crystal; space group; system; theory; result
Rb2PtS2; Immm; -; perturbation theory for the dielectric response (r²SCAN); electronic permittivity behind the polarons 4.97
KCaCdBr5; C2/c; -; r²SCAN+rVV10; "mean Bader basin volume (K) 23.5 Å³; mean Bader basin volume (Ca) 13.8 Å³; mean Bader basin volume (Cd) 21.3 Å³; mean Bader basin volume (Br) 42.8 Å³"
monoclinic W2SeS3; Pm; -; r²SCAN+rVV10; "mean phonon frequency (W) 174 cm-1; mean phonon frequency (Se) 205 cm-1; mean phonon frequency (S) 337 cm-1"
tetragonal RuNiSmGe2; I-4m2; at a pressure of 4.5 GPa; PBEsol+U; "density of states within about 0.2 eV of the Fermi level 0.561 states/eV per atom; spin polarisation near the Fermi level 27.47 %; largest spin moment on one atom 5.634 μB"